DFT results

FeGe4Mn3Y2 (space group P-4m2, no. 115)
functional: DFT-r2SCAN
shear modulus: 57.3 GPa
Young's modulus: 142 GPa
Poisson ratio: 0.24
density: 6.48 g/cm³
hydrostatic bulk modulus: 90.3 GPa
universal anisotropy index: 0.05

Au2CuSc3 (space group P4/mmm, no. 123)
functional: DFT-r2SCAN
unscreened plasma energy of free electrons: 5.24 eV
least unscreened plasma energy over polarisations: 4.58 eV
lowest plasmon: 12.25 eV
plasmonic quality −ε1/ε2 at 633 nm: 0.53
sunlight absorbed by an opaque piece: 40 %
daylight through a 10 nm film: 59 %

HoKMo2O8 (space group Pbcn, no. 60)
functional: DFT-r2SCAN
mean phonon frequency (K): 115 cm-1
mean phonon frequency (Ho): 128 cm-1
mean phonon frequency (Mo): 286 cm-1
mean phonon frequency (O): 444 cm-1

Ba3O6W (space group P2_1/c, no. 14)
functional: DFT-r2SCAN
distance to the next valence band: 0.00 eV

O3RaSn (space group P6_3/mmc, no. 194)
functional: DFT-HSE06
calculated least direct gap: 3.22 eV

cubic perovskite CsCdF3 (space group Pm-3m)
functional: DFT-r2SCAN
highest phonon frequency: 470 cm-1
highest longitudinal phonon frequency at gamma: 429 cm-1
mean phonon frequency: 173 cm-1
Debye temperature of the mean phonon frequency: 332 K
widest phonon gap: 35 cm-1
zero point energy: 32.2 meV/atom
measured: Debye temperature 284.2 K (perovskite (cubic), 298 K, from elastic constants, from room-temperature elastic constants, Hill average)

N4NbTiZr2 (space group Pmm2, no. 25)
functional: DFT-PBEsol
elastic Debye temperature: 680.4 K

Y2ZnZr (space group P4/mmm, no. 123)
functional: DFT-r2SCAN
absorption of a small sphere in water (400 to 700 nm): 17 μm²/μm³
absorption of a small sphere in water (700 to 1350 nm): 6.0 μm²/μm³

AgGaO4Zn2(110) slab (space group I-42m, no. 121), AgGaO2 termination above O, from the bulk band edges
functional: DFT-HSE06
surface electron affinity: 4.78 eV

orthorhombic BaO3Pu
functional: r²SCAN+U
energy above hull: 0.0 meV/atom
density: 8.43 g/cm³
measured: BaO3Pu (perovskite type): density 8.385 g/cm³ (X-ray cell volume)

Sr2SbO2Se2 (space group C2/m)
functional: DFT-r2SCAN
formation energy: -1.92 eV per atom

Mg14NiMnO16 (space group P4/mmm)
functional: DFT-r2SCAN
Neel temperature: 67 K
mean field temperature: 239 K
Curie Weiss temperature: -171 K
magnon bandwidth: 69 meV
fastest magnon speed: 16 km/s
slowest magnon speed: 4.0 km/s

HfN2NpTe (space group P2_1/m, no. 11)
functional: DFT-r2SCAN
energy above hull: 30 meV/atom
cohesive energy: 6.16 eV/atom
density: 9.71 g/cm³
formation energy with spin-orbit coupling: -1.643 eV/atom

CuGe3La2Pd4 (space group P-4m2, no. 115)
functional: DFT-r2SCAN
elastic constant (C11): 173 GPa
elastic constant (C12): 65.8 GPa
elastic constant (C13): 107 GPa
elastic constant (C33): 156 GPa
elastic constant (C44): 38.0 GPa
elastic constant (C66): 11.4 GPa

H3Li3N2 (space group Pm, no. 6)
functional: DFT-r2SCAN
formation energy: -0.55 eV per atom

ScI3 (space group R-3), holes
functional: HSE06 + spin-orbit coupling
highest power factor over relaxation time (300 K): 7.9 ×10¹⁰ W/(m K² s)
highest power factor over relaxation time (600 K): 20 ×10¹⁰ W/(m K² s)
highest power factor over relaxation time (900 K): 29 ×10¹⁰ W/(m K² s)

AlSbTeZn (space group R3m, no. 160)
functional: DFT-HSE06
calculated band gap: 2.01 eV

Hf3N6NbSc2 (space group C2/m, no. 12), C incorporated on the N sublattice (site 1 of 2), sublattice concentration 1/18
functional: DFT-PBEsol
substitution energy: 1.79 eV

Pt3Sr3Zn (space group Cmcm, no. 63), gap: HSE06
functional: r²SCAN, with independent particles
thickness for an optical density of 3 at 193 nm: 84 nm
film's refractive index n at 193 nm: 1.17
film's extinction coefficient k at 193 nm: 1.32

O12Rh2Se4Sr (space group P2/m, no. 10), electron carriers
functional: HSE06 + spin-orbit coupling
Seebeck coefficient at 600 K (doping 1e+18 per cm³): -748 μV/K
Seebeck coefficient at 600 K (doping 1e+19 per cm³): -550 μV/K
Seebeck coefficient at 600 K (doping 1e+20 per cm³): -355 μV/K
Seebeck coefficient at 600 K (doping 1e+21 per cm³): -172 μV/K

CCl6CsLa3 (space group C2/m, no. 12)
functional: r²SCAN+rVV10
electron mass (normal to the bc plane): 0.19 m_e
electron mass (along c): 1.3 m_e

In4PH4I5 (space group P2)
functional: r²SCAN+rVV10
magnetic moment: 0.00 μB per atom

cinnabar HgTe (space group P3121), (11-22) surface
functional: r²SCAN+rVV10
surface energy: 0.38 J/m²

NiAs-type MgS(11-24) slab
functional: DFT-r2SCAN
surface ionization energy: 5.60 eV

PbRhSr (space group C2/m, no. 12)
functional: DFT-r2SCAN
resistivity times mean free path along worst axis: 60.5 ×10⁻¹⁶ Ω m²

AsSc2Se (space group R-3m, no. 166)
functional: DFT-r2SCAN
interband ε2 (0.5 eV): 1.0
interband ε2 (0.75 eV): 8.4
interband ε2 (1 eV): 3.3
interband ε2 (1.25 eV): 2.1
interband ε2 (1.5 eV): 2.3
interband ε2 (2 eV): 4.9

Cs4Na2Li2TeSe3 (space group Fmm2)
functional: WC
volume: 32.4 Å³ per atom

D022 TiAl3 (space group I4/mmm)
functional: DFT-r2SCAN
magnetic moment: 0.00 μB per atom

cubic NaCl(110) on a cubic Cu3TaS4(110) substrate, coincidence cell 2
functional: r²SCAN+rVV10
work of separation: 0.661 J/m²
shortest distance across: 2.20 Å
interface dipole: -0.485 eV

CuInLaPd (space group R3m, no. 160)
functional: DFT-r2SCAN
states at the Fermi level: 0.79 per eV per atom

AsIn4PSb2 (space group I-4, no. 82), uniaxial strain ε = +1% along [001]
functional: DFT-r2SCAN
mean transverse strain: -0.345 %

Ti4MoPd3 (space group P4/mmm)
functional: DFT-HSE06
volume: 15.6 Å³ per atom